First-principles data

* Li2NiCoO4 [P-1]: r²SCAN+U unit cell volume (8 atoms) 65.28 Å³
* AuAg4 [Immm]: hybrid DFT (HSE06) conventional cell volume (10 atoms) 176.5 Å³, volume per atom 17.65 Å³
* LuAu2 [I4/mmm]: PET-OMATPES (a learned potential that was trained on r²SCAN), at its own relaxed structure and not DFT's unit cell volume (6 atoms) 118.1 Å³
* Ti2VSi2Ge [Cmmm]: r²SCAN+D3(BJ) unit cell volume (Z = 2) 167.9 Å³
* face-centered cubic gold: AM05 cell volume 67.71 Å³, number of atoms in the cell 4
* ordered Ta0.25Nb0.75N [P-6]: DFT (r2SCAN) cell volume V 274.3 Å³, number of atoms in the cell 24
* Mg3Hg3Se5Te [P3m1]: DFT-PBEsol unit cell volume 342.6 Å³, number of formula units Z 1
* TmHg [Pm-3m]: PBE+D3+U unit-cell volume 50.71 Å³, number of formula units Z 1, volume per atom 25.36 Å³
* tetragonal double perovskite Sr2GaSbO6: hybrid DFT (HSE06) cell volume V (20 atoms) 243.0 Å³
* MgCuP [Pnma]: DFT (r2SCAN) unit cell volume 176.0 Å³, number of formula units Z 4, volume per atom 14.67 Å³
* B1 zinc monoxide: PBEsol+D3 unit cell volume (Z = 4) 75.78 Å³
* CeAcF6 [P21/m]: r²SCAN+rVV10 cell volume 230.2 Å³, number of formula units Z 2, volume per atom 14.39 Å³
* ordered CuBr0.5I0.5 [P3m1]: GFN1-xTB (tight binding) conventional cell volume (4 atoms) 109.1 Å³
* MgRh2Sn2 [P4/mbm]: DFT (r2SCAN) unit-cell volume 179.9 Å³, number of formula units Z 2
* Hf2PdAu [Fm-3m]: WC unit cell volume (16 atoms) 296.0 Å³
* FrBaF3 [R3c]: PET-MAD-S 1.6 (machine-learned potential) conventional cell volume (hexagonal axes, 30 atoms) 777.0 Å³
* Pa2Am4O11 [C2]: DFT (r2SCAN) conventional cell volume 488.2 Å³, number of atoms in the cell 34, volume per atom 14.36 Å³
* Cs4YI7 [C2/m]: r²SCAN+rVV10 cell volume V 1233 Å³, number of atoms in the cell 24
* TaRuCoGa [F-43m]: DFT (r2SCAN) unit-cell volume 222.6 Å³, number of atoms in the cell 16, volume per atom 13.91 Å³
* C9H11Br2NO5 [P-1]: r²SCAN+rVV10 volume of the unit cell 560.0 Å³, number of atoms in the cell 56
* AgIn5Te8 [C2]: r²SCAN+rVV10 cell volume V (Z = 2) 978.3 Å³
* V2MoB4 [Immm]: DFT (r2SCAN) cell volume 123.8 Å³, number of formula units Z 2, volume per atom 8.840 Å³
* PdPtTe2 [P-3m1]: PET-OMAD-S (machine-learned potential) unit cell volume 85.54 Å³, number of formula units Z 1
* TaAu3 [Pmmn]: DFT (r2SCAN) conventional cell volume 138.2 Å³, number of atoms in the cell 8, volume per atom 17.28 Å³